First-principles data

Compound & Symmetry & Functional & Remark & KSnS3–KSnSe3 mixing energy (P-1 endmembers as reference) [meV per atom] \\
\hline
KSnSe2S & P-1 & DFT (PBEsol) & doubtful: the cell and its end members may not have kept one structure & 11.50 \\